According to r2SCAN+rVV10 with HSE06 band edges, the Ti<sub>5</sub>Si<sub>3</sub> (10-10)/Ca<sub>2</sub>SiO<sub>4</sub> (010) interface (remark: this method failed a lab check: a barrier's change between two metals on one substrate) has an electron barrier of 0.69 eV and a hole barrier of 5.24 eV.

According to r2SCAN+rVV10 with HSE06 band edges, the Pt<sub>3</sub>Sn (111)–1L-PdS<sub>2</sub> interface (remark: this method failed a lab check: a barrier's change between two contacts, against spectra) has an electron barrier of 0.668 eV and a hole barrier of 1.569 eV.